## CdHgS2 [R3m]
Stillinger-Weber (force field) results
unit cell volume (hexagonal axes): 299.8 Å³
number of formula units Z: 3

## LiH [Fm-3m]
GGA-PBEsol results
unit cell volume: 63.01 Å³
number of formula units Z: 4

## Al2O3 [C2/m]
r²SCAN results
unit cell volume: 736.0 Å³
number of atoms in the cell: 80
volume per atom: 9.200 Å³

## Hf6C5Cl [C2/m]
r²SCAN results
unit cell volume (Z = 2): 321.8 Å³
volume per atom: 13.41 Å³